Simulation summary

Calculations on Rh3Pt intermetallic (I4/mmm) with PBEsol+DMFT yield a γ_el of 16.388 mJ/(mol K²). Calculations on LaHfO2(AsO4) (P-1) with PET-MAD, harmonic, at constant volume, on a structure that the potential relaxed and DFT didn't yield a harmonic vibrational heat capacity at T = 298 K using a machine-learning force field (MLFF) of 169.2 J/(mol K). Calculations on TiHfIn intermetallic (P4/nmm) (on the lattice of ScHfIn) with PBEsol+DMFT yield a γ_el of 9.024 mJ/(mol K²). With r²SCAN, we obtain for V2Rh3Ir3 intermetallic (Amm2) an energy above hull (E_hull) of 0.0 meV per atom, a cohesive energy per atom of 6.38 eV atom⁻¹, a DOS(E_F) of 0.45 per eV per atom, a band-structure Sommerfeld coefficient γ_band of 8.48 mJ/(mol K²), a theoretical density of 15.07 g cm⁻³ and a ΔH_f (incl. SOC) of -0.500 eV atom⁻¹. Calculations on Zr3Co7Cu2 intermetallic (R-3m) with r²SCAN yield an energy above hull (E_hull) of 60 meV per atom, a cohesive energy per atom of 4.99 eV atom⁻¹, a DOS(E_F) of 0.59 per eV per atom, a band-structure Sommerfeld coefficient γ_band of 16.7 mJ/(mol K²) and a theoretical density of 8.33 g cm⁻³. With r²SCAN, we obtain for Ti3CSe3 (P21/m) an energy above hull (E_hull) of 32 meV per atom, a cohesive energy per atom of 5.40 eV atom⁻¹, a DOS(E_F) of 0.29 per eV per atom, a band-structure Sommerfeld coefficient γ_band of 4.69 mJ/(mol K²) and a theoretical density of 5.44 g cm⁻³. Calculations on Nb2Te2Se (C2/m) with r²SCAN yield an energy above hull (E_hull) of 30 meV per atom, a cohesive energy per atom of 4.68 eV atom⁻¹, a DOS(E_F) of 0.32 per eV per atom, a band-structure Sommerfeld coefficient γ_band of 3.70 mJ/(mol K²), a theoretical density of 7.30 g cm⁻³ and a ΔH_f (incl. SOC) of -0.685 eV atom⁻¹. Calculations on HoFe4Al8 (I4/mmm) with r²SCAN yield an energy above hull (E_hull) of 0.0 meV per atom, a DOS(E_F) of 0.47 per eV per atom, a band-structure Sommerfeld coefficient γ_band of 14.3 mJ/(mol K²), a theoretical density of 5.31 g cm⁻³ and a total moment (4f moments not included) of 7 μB per formula unit. Calculations on the magnesium manganese sulfide MgMn4S8 (F-43m) with r²SCAN yield an energy above hull (E_hull) of 56 meV per atom, a cohesive energy per atom of 3.86 eV atom⁻¹, a DOS(E_F) of 0.31 per eV per atom, a band-structure Sommerfeld coefficient γ_band of 9.6 mJ/(mol K²) and a theoretical density of 3.30 g cm⁻³. Calculations on amorphous C-Si-H (38 at.% Si and 24 at.% H, balance C, density 1.773 g/cm³) with r2SCAN+rVV10 (remark: a learned potential made the glass) yield a vibrational entropy at 300 K of 1.146 k_B per atom and a zero-point energy of 136 meV per atom. With a learned potential, harmonic, at constant volume, without any electrons' part, on a structure that the potential relaxed and DFT didn't, we obtain for the palladium selenide Pd3Se2 (R32) a harmonic vibrational heat capacity at T = 298 K using a machine-learning force field (MLFF) of 119.0 J/(mol K). Calculations on Ti4C2ON (P2/m) with r²SCAN yield an energy above hull (E_hull) of 9 meV per atom, a cohesive energy per atom of 6.93 eV atom⁻¹, a DOS(E_F) of 0.36 per eV per atom, a band-structure Sommerfeld coefficient γ_band of 6.80 mJ/(mol K²) and a theoretical density of 5.16 g cm⁻³. With r²SCAN, we obtain for Ca2NiGa3 (Cm) an energy above hull (E_hull) of 41 meV per atom, a cohesive energy per atom of 3.40 eV atom⁻¹, a DOS(E_F) of 0.37 per eV per atom, a band-structure Sommerfeld coefficient γ_band of 5.28 mJ/(mol K²) and a theoretical density of 4.86 g cm⁻³. Calculations on the zinc manganese nitride ZnMn4N5 (I4/m) with PBEsol, harmonic, at constant volume yield a PBEsol harmonic phonon heat capacity C_V at 298 K of 205 J/(mol K). With r²SCAN, we obtain for La2Rh2Ga intermetallic (C2/c) an energy above hull (E_hull) of 2 meV per atom, a cohesive energy per atom of 5.17 eV atom⁻¹, a DOS(E_F) of 0.45 per eV per atom, a band-structure Sommerfeld coefficient γ_band of 5.30 mJ/(mol K²) and a theoretical density of 8.34 g cm⁻³. Calculations on the scandium titanium tin oxide Sc2TiSnO6 (P-3) with PET-MAD, harmonic, on a structure that the potential relaxed and DFT didn't yield an edge ratio ν_high/ν_low of the lowest-lying vibrational band gap predicted by an ML potential (1 for a gapless spectrum) of 1.01, a MLIP zero-point energy E_ZPE of 65.3 meV per atom and a vibrational entropy at 298 K by a learned potential of 187 J/(mol K). With a learned potential, harmonic, on a structure that the potential relaxed and DFT didn't, we obtain for K2Ba3Mg2H12 (R-3m) an edge ratio ν_high/ν_low of the lowest-lying vibrational band gap predicted by an ML potential (1 for a gapless spectrum) of 1.27, a MLIP zero-point energy E_ZPE of 104.0 meV per atom and a vibrational entropy at 298 K by a learned potential of 336 J/(mol K). With PBEsol+DMFT, we obtain for full-Heusler ZrCo2Ga (Fm-3m) a γ_el of 24.120 mJ/(mol K²). Calculations on the titanium germanide Ti3Ge (Pm-3n) with PBEsol+DMFT yield a γ_el of 17.652 mJ/(mol K²). Calculations on FeNi4Ir2 intermetallic (C2/m) with r²SCAN yield an energy above hull (E_hull) of 61 meV per atom, a cohesive energy per atom of 5.38 eV atom⁻¹, a DOS(E_F) of 0.90 per eV per atom, a band-structure Sommerfeld coefficient γ_band of 14.77 mJ/(mol K²), a theoretical density of 13.36 g cm⁻³ and a ΔH_f (incl. SOC) of -0.027 eV atom⁻¹. Calculations on Y2Cu6Al intermetallic (P-3m1) with r²SCAN yield an energy above hull (E_hull) of 60 meV per atom, a cohesive energy per atom of 4.15 eV atom⁻¹, a DOS(E_F) of 0.42 per eV per atom, a band-structure Sommerfeld coefficient γ_band of 8.91 mJ/(mol K²) and a theoretical density of 6.79 g cm⁻³. Calculations on Cr5Ir intermetallic (P4/mmm) (-2% biaxial strain in the (100) plane) with PBEsol+DMFT yield a γ_el of 28.038 mJ/(mol K²). Calculations on Zr2CO (R-3m) with r²SCAN yield an energy above hull (E_hull) of 27 meV per atom, a cohesive energy per atom of 7.43 eV atom⁻¹, a DOS(E_F) of 0.26 per eV per atom, a band-structure Sommerfeld coefficient γ_band of 2.44 mJ/(mol K²) and a theoretical density of 6.90 g cm⁻³. Calculations on the copper mercury oxide Cu2HgO4 (I41/a) with r²SCAN yield a vibrational entropy at 50 K of 14.0 J/(mol K), a vibrational entropy at 100 K of 44.1 J/(mol K), a vibrational entropy at 200 K of 102.9 J/(mol K), a vibrational entropy at 298 K of 151.2 J/(mol K), a vibrational entropy at 600 K of 256.9 J/(mol K) and a vibrational entropy at 1000 K of 341.6 J/(mol K).